First-principles data

Calculations on Ge2Mg4N8SiSn (P1) with optB88-vdW yield a cell volume of 199.6 Å³ and a number of formula units Z of 1.

Calculations on CuIrY (Imma) with MS2 yield a cell volume (Z = 4) of 200.8 Å³.

With GGA-PBEsol, we obtain for NiAs-type chromium monotelluride a conventional cell volume of 83.74 Å³ and a number of atoms in the cell of 4.

Calculations on AuCu3Mg6 (Amm2) with GGA-PBEsol yield a volume of the unit cell (20 atoms) of 339.1 Å³.

Calculations on AlGaTi (I4_1/amd) with SG4 yield a cell volume (24 atoms) of 369.4 Å³.

With SevenNet-0 (machine-learned potential), we obtain for SnSiO4 (Pmn21) a volume of the unit cell of 122.7 Å³ and a number of formula units Z of 2.

With r2SCAN+rVV10, we obtain for Ba6S5 (C2/m) a unit cell volume (Z = 2) of 775.9 Å³.

Calculations on AsBiSb2Sn2Zn2 (C2) with r²SCAN yield a volume of the unit cell of 489.4 Å³, a number of atoms in the cell of 16 and a volume per atom of 30.58 Å³.